Calculated properties

| crystal | space group | theory | electronic heat capacity coefficient γ [mJ/(mol K²)] |
|---|---|---|---|
| Sr2Pd3Sb4 | P-4m2 | PBEsol+DMFT | 8.973 |